First-principles data

trigonal Rb3HgMn2Br9 in No. 164 by r²SCAN+U+rVV10 -> total magnetic moment per atom 0.00 μB per atom
rhombohedral LaNaO2 in No. 166 by DFT-PBEsol -> minimum optical phonon frequency ω_min at the Γ point (imaginary modes negative) -56.25 cm^-1
rhombohedral PdSn11S24 in No. 148 by HSE06+D3 -> formation energy -0.49 eV per atom
monoclinic KCr(C2O4)2·2H2O in No. 12 by r²SCAN+U -> max. phonon frequency 3293 cm^-1, maximum longitudinal phonon frequency at the Gamma point 3293 cm^-1, average phonon frequency 795 cm^-1, first-moment Debye temperature 1525 K, maximum phonon gap width Δω_max 1377 cm^-1, vibrational zero-point energy 147.8 meV atom⁻¹